MnIn₂OsO₈ (manganese indium osmium oxide) (Cmmm), 189Os Mössbauer parameters by DFT-r2SCAN → osmium isomer shift δIS (rel. to Ir-189 source) -1.79 mm/s
Li₂Nb₂OsIrGa₂ (P-4m2), 189Os Mössbauer parameters by DFT-r2SCAN → osmium isomer shift δIS (rel. to Ir-189 source) -0.89 mm/s
CuOsF6 (P-31c), 189Os Mössbauer spectrum by DFT-r2SCAN → osmium isomer shift δIS (rel. to Ir-189 source) 0.85 mm/s
Cs₂OsO₅ (cesium osmium oxide) (Fmm2), 189Os Mössbauer parameters by r²SCAN+rVV10 → osmium isomer shift δIS (rel. to Ir-189 source) -3.22 mm/s
U-Os-Zn compound U₂Os₂Zn (Immm), 189Os Mössbauer parameters by DFT-r2SCAN → osmium isomer shift δIS (rel. to Ir-189 source) -1.75 mm/s